SCAN+rVV10 run on ZrSe₂ (I4̄2d) finished: unit cell volume (Z = 4) = 384.7 Å³
r2SCAN+U run on CaAg₃Ni₄O₁₂ (Im3̄) finished: unit-cell volume (40 atoms) = 398.0 Å³, volume per atom = 9.950 Å³
r2SCAN+rVV10 run on wurtzite MgS (P6₃mc) finished: volume of the conventional unit cell = 89.64 Å³, number of atoms in the cell = 4
PBEsol run on PbSnS₂ (P4/mmm) finished: conventional cell volume = 98.52 Å³, number of atoms in the cell = 4, volume per atom = 24.63 Å³
r2SCAN+rVV10 run on Pd₂AuSn (Fm3̄m) finished: cell volume V (Z = 4) = 265.4 Å³
r2SCAN+rVV10 run on RbInSe₂ (I4̄m2) finished: unit-cell volume (8 atoms) = 243.2 Å³
HSE06 run on ScTa₂Sn₄ (I4/mmm) finished: unit cell volume = 302.5 Å³, number of formula units Z = 2, volume per atom = 21.61 Å³
LDA run on GeAsS₃ (C2/m) finished: cell volume = 430.1 Å³, number of atoms in the cell = 20
PET-OMat-S (machine-learned potential) run on Nb4V (I4/m) finished: cell volume V = 173.9 Å³, number of atoms in the cell = 10
PW91 run on LaAlO₃ (P3m1) finished: cell volume (Z = 1) = 68.71 Å³
SevenNet-l3i5 (machine-learned potential) run on CsNaSnF₆ (P3m1) finished: unit cell volume = 168.9 Å³, number of atoms in the cell = 9
PBEsol run on L12 NbRu₃ finished: conventional cell volume = 57.12 Å³, number of formula units Z = 1